Crystal	Space group	Functional	Remark	Result
MgCdGaAl₃O₈	R3m, no. 160	MACE-MPA-0 (machine-learned potential)	-	cell volume (hexagonal axes, 42 atoms) 443.2 Å³
Li₂NiTiO₄	P2/m, no. 10	r2SCAN+U	-	cell volume 71.76 Å³; number of formula units Z 1; volume per atom 8.970 Å³
LiCdI₃	P3m1, no. 156	HSE06+D3	-	cell volume (Z = 1) 162.5 Å³
ZrCuSi	Pnma, no. 62	r2SCAN+rVV10	-	cell volume 183.7 Å³; number of atoms in the cell 12
corundum V2O3	R-3c	SevenNet-l3i5 (machine-learned potential)	doubtful: it relaxed to a cell whose proportions differ from the given one's by over 8%	cell volume (hexagonal axes, Z = 6) 321.8 Å³
ScYN₂	P4/mmm, no. 123	SevenNet-l3i5 (machine-learned potential)	-	cell volume 53.30 Å³; number of formula units Z 1
Al4SeS3Cl4	P3m1	HSE06+D3	-	cell volume (Z = 1) 295.8 Å³; volume per atom 24.65 Å³
AsSe₂	P-3m1, no. 164	PBEsol	-	cell volume (3 atoms) 63.43 Å³